Q: What does r2SCAN give for BaPt3In2 (P6/mmm, no. 191)?
A: The distance to the convex hull is 6 meV atom⁻¹, the atomisation energy per atom is 4.73 eV/atom, the density of states at the Fermi level is 0.28 per eV per atom, the γ_band is 3.90 mJ/(mol K²), the ρ_calc is 12.14 g/cm³ and the formation energy with SOC is -0.716 eV/atom.

Task: estimate the r2SCAN+U result for TlCuOsO5 (C2/c).
Answer: distance to the convex hull 73 meV atom⁻¹, density of states at the Fermi level 0.11 per eV per atom, γ_band 2.08 mJ/(mol K²), ρ_calc 8.16 g/cm³ and formation energy with SOC -0.975 eV/atom

Q: What does r2SCAN give for La2Co2Ni (C2/m, no. 12)?
A: The distance to the convex hull is 68 meV atom⁻¹, the atomisation energy per atom is 4.46 eV/atom, the density of states at the Fermi level is 0.65 per eV per atom, the γ_band is 7.60 mJ/(mol K²) and the ρ_calc is 7.71 g/cm³.

Task: estimate the r2SCAN+rVV10 result for La4Zn3Bi8 (I-42m).
Answer: distance to the convex hull 21 meV atom⁻¹, atomisation energy per atom 3.53 eV/atom, density of states at the Fermi level 0.26 per eV per atom, γ_band 9.3 mJ/(mol K²), ρ_calc 9.23 g/cm³ and formation energy with SOC -0.690 eV/atom